compound & space group & method & result \\
\hline
SrAl$_{2}$O$_{4}$ (strontium aluminate) & P2$_{1}$ & AM05 & unit cell volume (28 atoms) 386.4 Å³ \\
HfTe$_{2}$ (hafnium ditelluride) & P6$_{3}$mc & PBE+D3(BJ) & conventional cell volume 175.1 Å³; number of formula units Z 2; volume per atom 29.18 Å³ \\
TiAl2 & I4/mmm & LDA & conventional cell volume 91.88 Å³; number of atoms in the cell 6 \\
CaU$_{2}$O$_{6}$ & Immm & r2SCAN & cell volume V (18 atoms) 231.1 Å³; volume per atom 12.84 Å³ \\
PtP$_{2}$H$_{2}$ & Pbca & r2SCAN+rVV10 & volume of the conventional unit cell 267.0 Å³; number of atoms in the cell 20; volume per atom 13.35 Å³ \\
SnGe$_{3}$ & P$\bar{4}$m2 & PBEsol & unit cell volume (4 atoms) 102.8 Å³ \\
Sb$_{2}$O$_{5}$ (antimony pentoxide) & C2/c & r2SCAN+rVV10 & unit cell volume 319.5 Å³; number of atoms in the cell 28; volume per atom 11.41 Å³ \\
BiSb & R3m & PBEsol+D3(BJ) & volume of the conventional unit cell (hexagonal axes) 187.0 Å³; number of atoms in the cell 6 \\